Simulation summary

Crystal; Space group; Theory; Result
Mn2AgAu; I4/mmm, No. 139; r2SCAN; "signed spin polarisation of the current (majority +, minority −) 0.0 %; lowest plasma frequency ωp along any direction 5.22 eV; largest principal value of the plasma frequency tensor 5.24 eV; bulk resistivity times mean free path, ρ0λ 13.1 10⁻¹⁶ Ω m²; resistivity × electron MFP, best axis 12.7 10⁻¹⁶ Ω m²; worst-axis ρλ product 13.3 10⁻¹⁶ Ω m²"
LiScZn4; Pmmm, No. 47; r2SCAN+rVV10; "signed spin polarisation of the current (majority +, minority −) 0.0 %; rms Fermi velocity 6.40 10⁵ m/s; lowest plasma frequency ωp along any direction 3.22 eV; bulk resistivity times mean free path, ρ0λ 16.0 10⁻¹⁶ Ω m²; resistivity × electron MFP, best axis 10.8 10⁻¹⁶ Ω m²; worst-axis ρλ product 26.9 10⁻¹⁶ Ω m²"
NiBi2; C2/m, No. 12; r2SCAN; "signed spin polarisation of the current (majority +, minority −) 0.0 %; lowest plasma frequency ωp along any direction 3.39 eV; largest principal value of the plasma frequency tensor 4.78 eV; bulk resistivity times mean free path, ρ0λ 17.7 10⁻¹⁶ Ω m²; resistivity × electron MFP, best axis 13.0 10⁻¹⁶ Ω m²; worst-axis ρλ product 25.8 10⁻¹⁶ Ω m²"
α-ThC2; C2/c, No. 15; r2SCAN+rVV10; "signed spin polarisation of the current (majority +, minority −) 0.0 %; rms Fermi velocity 7.84 10⁵ m/s; lowest plasma frequency ωp along any direction 3.76 eV; bulk resistivity times mean free path, ρ0λ 11.8 10⁻¹⁶ Ω m²; resistivity × electron MFP, best axis 8.6 10⁻¹⁶ Ω m²; worst-axis ρλ product 27.1 10⁻¹⁶ Ω m²"